Simulation summary

Sn6Si3Ge (Cm) by AM05 (remark: doubtful: it includes the strain energy of another functional's geometry) => energy of mixing from Sn3Si2 and Sn3Ge2 in the Imm2 structure 1.063 meV/atom